Simulation summary

Compound & Symmetry & System & Theory & Remark & Result & experiment \\
\hline
half-Heusler TmNiSb & - & - & r2SCAN meta-GGA & - & phonon entropy Sph(50 K) 10.5 J/(mol K); phonon entropy Sph(100 K) 37.5 J/(mol K); phonon entropy Sph(200 K) 80.4 J/(mol K); phonon entropy Sph(298 K) 108.6 J/(mol K); phonon entropy Sph(600 K) 159.6 J/(mol K); phonon entropy Sph(1000 K) 197.7 J/(mol K) & - \\
A15 Mo3Ir & - & at 5 GPa & PBEsol+DMFT & - & Sommerfeld coefficient 12.304 mJ/(mol K²) & - \\
Ti4MnPd15 & P4/mmm & - & r2SCAN meta-GGA & - & ΔE_hull 0.0 meV per atom; crystal binding energy relative to isolated atoms 4.79 eV per atom; N(EF) 0.22 per eV per atom; bare Sommerfeld coefficient 10.6 mJ/(mol K²); density ρ 10.34 g/cc & - \\
Hf3Ir2Sn3 & P-62m & - & r2SCAN meta-GGA & - & ΔE_hull 77 meV per atom; crystal binding energy relative to isolated atoms 6.01 eV per atom; N(EF) 0.48 per eV per atom; bare Sommerfeld coefficient 9.12 mJ/(mol K²); density ρ 13.37 g/cc; ΔHf (incl. SOC) -0.615 eV per atom & - \\
ST12 Ge & - & - & r²SCAN, harmonic, at constant volume & - & isochoric heat capacity at 298 K from r2SCAN harmonic lattice dynamics 23.3 J/(mol K) & Ge (Fd-3m): heat capacity = 24 J/(mol K) (300 K) \\
VSe & Pnma & - & PBEsol+DMFT & - & Sommerfeld coefficient 3.694 mJ/(mol K²) & - \\
Ag9In4 with 8/16 substitution of In atoms by Ga & - & - & r2SCAN meta-GGA & - & volume change relative to the constituent elements -5.50 %; enthalpy of formation from the elements -0.0209 eV/atom; energy above competing phases 0.012 eV/atom & - \\
Hf4Sb3 & I-43d & - & r2SCAN meta-GGA & - & ΔE_hull 67 meV per atom; crystal binding energy relative to isolated atoms 5.24 eV per atom; N(EF) 0.65 per eV per atom; bare Sommerfeld coefficient 10.71 mJ/(mol K²); density ρ 11.46 g/cc; ΔHf (incl. SOC) -0.522 eV per atom & - \\
HgIr2S4 & Fd-3m & - & r2SCAN meta-GGA & - & heat capacity at constant volume (50 K) 38.5 J/(mol K); heat capacity at constant volume (100 K) 79.1 J/(mol K); heat capacity at constant volume (200 K) 133.0 J/(mol K); heat capacity at constant volume (298 K) 152.6 J/(mol K); heat capacity at constant volume (600 K) 168.7 J/(mol K); heat capacity at constant volume (1000 K) 172.2 J/(mol K) & - \\
LiCo2Ge & I4/mmm & - & PBEsol+DMFT & - & Sommerfeld coefficient 5.696 mJ/(mol K²) & - \\
chalcopyrite MgGeP2 & - & - & DFT (PBEsol) & - & lowest zone-center optical phonon frequency (negative if imaginary) 99.56 cm^-1; orientation-averaged linear thermal expansion coefficient αL(300 K) 3.017 ×10⁻⁶ K⁻¹; Grüneisen constant γ at 300 K 0.372; heat capacity at 300 K under constant pressure 87.32 J/(mol K); S(298.15 K) 105.44 J/(mol K) & - \\
Na4MnSn3S8 & R-3m & - & r2SCAN meta-GGA & - & ΔE_hull 50 meV per atom; crystal binding energy relative to isolated atoms 3.49 eV per atom; N(EF) 0.28 per eV per atom; bare Sommerfeld coefficient 10.6 mJ/(mol K²); density ρ 3.75 g/cc; ΔHf (incl. SOC) -0.922 eV per atom & - \\
Cu2ScSb2O4Se2 & I4/mmm & - & r²SCAN+rVV10 & - & ΔE_hull 14 meV per atom; crystal binding energy relative to isolated atoms 4.68 eV per atom; N(EF) 0.17 per eV per atom; bare Sommerfeld coefficient 4.5 mJ/(mol K²); density ρ 6.42 g/cc; ΔHf (incl. SOC) -1.506 eV per atom & - \\
Bi3TeS2 & P-3m1 & - & r²SCAN+rVV10 & - & ΔE_hull 36 meV per atom; crystal binding energy relative to isolated atoms 3.01 eV per atom; N(EF) 0.04 per eV per atom; bare Sommerfeld coefficient 0.60 mJ/(mol K²); density ρ 7.54 g/cc; ΔHf (incl. SOC) -0.214 eV per atom & - \\
ZnCoAl4O8 & F-43m & - & r²SCAN+U & - & phonon entropy Sph(50 K) 4 J/(mol K); phonon entropy Sph(100 K) 25 J/(mol K); phonon entropy Sph(200 K) 99 J/(mol K); phonon entropy Sph(298 K) 181 J/(mol K); phonon entropy Sph(600 K) 377 J/(mol K); phonon entropy Sph(1000 K) 543 J/(mol K) & - \\
kesterite Cu2ZnGeS4 & I-4 & - & r2SCAN meta-GGA & - & phonon entropy Sph(50 K) 25.6 J/(mol K); phonon entropy Sph(100 K) 77.6 J/(mol K); phonon entropy Sph(200 K) 170.4 J/(mol K); phonon entropy Sph(298 K) 238.4 J/(mol K); phonon entropy Sph(600 K) 370.4 J/(mol K); phonon entropy Sph(1000 K) 470.4 J/(mol K) & - \\
Mg9ZnIn2 & P4/mmm & - & r2SCAN meta-GGA & - & ΔE_hull 24 meV per atom; crystal binding energy relative to isolated atoms 1.88 eV per atom; N(EF) 0.39 per eV per atom; bare Sommerfeld coefficient 11.0 mJ/(mol K²); density ρ 3.33 g/cc & - \\
amorphous Si70Y30 oxide & - & - & r²SCAN+rVV10 & a learned potential made the glass & S_vib(300 K) 1.94 k_B per atom; zero-point vibrational energy 92.5 meV per atom & - \\
Zn2TeSe & P-4m2 & - & r²SCAN+rVV10 & - & phonon entropy Sph(50 K) 22.8 J/(mol K); phonon entropy Sph(100 K) 60.0 J/(mol K); phonon entropy Sph(200 K) 116.4 J/(mol K); phonon entropy Sph(298 K) 153.6 J/(mol K); phonon entropy Sph(600 K) 222.0 J/(mol K); phonon entropy Sph(1000 K) 272.4 J/(mol K) & - \\
PbBAsO5 & P31 & - & r2SCAN meta-GGA & - & phonon entropy Sph(50 K) 22.4 J/(mol K); phonon entropy Sph(100 K) 56.8 J/(mol K); phonon entropy Sph(200 K) 116.0 J/(mol K); phonon entropy Sph(298 K) 164.0 J/(mol K); phonon entropy Sph(600 K) 272.8 J/(mol K); phonon entropy Sph(1000 K) 366.4 J/(mol K) & - \\
SrIrO4 & Pbcm & - & r2SCAN meta-GGA & - & ΔE_hull 13 meV per atom; crystal binding energy relative to isolated atoms 5.00 eV per atom; N(EF) 0.11 per eV per atom; bare Sommerfeld coefficient 1.62 mJ/(mol K²); density ρ 7.58 g/cc; ΔHf (incl. SOC) -1.641 eV per atom & - \\
MnFe3N4 & Amm2 & - & PBEsol+DMFT & - & Sommerfeld coefficient 29.832 mJ/(mol K²) & - \\
ScTi5Ga6 & C2/m & - & r2SCAN meta-GGA & - & ΔE_hull 29 meV per atom; crystal binding energy relative to isolated atoms 4.23 eV per atom; N(EF) 0.59 per eV per atom; bare Sommerfeld coefficient 16.8 mJ/(mol K²); density ρ 6.09 g/cc & - \\
Ba7Fe(BO3)6 & R-3 & - & r²SCAN+U & - & heat capacity at constant volume (50 K) 150 J/(mol K); heat capacity at constant volume (100 K) 314 J/(mol K); heat capacity at constant volume (200 K) 477 J/(mol K); heat capacity at constant volume (298 K) 566 J/(mol K); heat capacity at constant volume (600 K) 704 J/(mol K); heat capacity at constant volume (1000 K) 758 J/(mol K) & - \\